| formula | symmetry | case | method | remark | result |
|---|---|---|---|---|---|
| rhombohedral ordered YTe0.5S0.5 | R3m | - | r²SCAN+rVV10 | - | shear modulus 51 GPa; Young's modulus of elasticity 126 GPa |
| monoclinic GaZn4Au2 | C2/m | - | r2SCAN | - | real permittivity ε′ at 633 nm -13; imaginary part of the dielectric constant at a wavelength of 633 nm 31 |
| β-Ga2O3/β-(Al0.125Ga0.875)2O3 heterojunction grown on β-Ga2O3(−201) | - | - | a dielectric-dependent hybrid+SOC | - | CBO (β-(Al0.125Ga0.875)2O3 − β-Ga2O3) 0.151 eV; calculated energy gap of β-Ga2O3 5.05 eV; calculated energy gap of β-(Al0.125Ga0.875)2O3 5.25 eV |
| monoclinic CdAg2Na2Cl6 | C2/m | - | r2SCAN | - | mean atomic volume 23.3 Å3/atom |
| orthorhombic Ce3O4Br | Cmcm | - | r²SCAN+U | - | effective mass of electrons along the crystallographic a axis 0.70 mₑ; m_e*[001] 1.1 mₑ; electron effective mass along b 1.9 mₑ |
| monoclinic IrLa4Se2S(100) surface | P2/m | terminated by half a layer of SeS, with La beneath | r²SCAN+rVV10 | - | γ_surf 1.16 J m-2 |
| monoclinic RbCoS2O8 | C2/m | - | r²SCAN+U shifted to the HSE06 gap | - | refractive index extrapolated to infinite wavelength 1.79; high-frequency relative permittivity 3.21; index of refraction at 589 nm 1.95; long-wavelength Δn 0.087; refractive-index anisotropy at 589 nm 0.150; direct absorption edge (α = 1 μm⁻¹) 2.58 eV |
| a-AlLuO3 gate dielectric on GaSb | - | - | dielectric-dependent PBE0 | a learned potential made the glass; this method failed its lab check | calculated E_g of the dielectric 6.397 eV |